Simulation summary

monoclinic Ta3N4 (space group P21/m, No. 11) (compare: mixture) was studied in BEEF-vdW, where its BEEF-vdW formation energy equals -1.032 eV atom⁻¹, its formation energy uncertainty from the BEEF-vdW ensemble equals 0.213 eV atom⁻¹, its uncertainty in the energy above the competing-phase mixture equals 51 meV/atom and its proportion of ensemble members predicting it to be more stable than the competing-phase mixture equals 55 %.